Simulation summary

* GdAlO3 perovskite: r2SCAN meta-GGA net moment per formula unit 0.00 μB
* rhombohedral K2AgRuBr6 (R-3m): r²SCAN+rVV10 total magnetic moment 0.00 μB per formula unit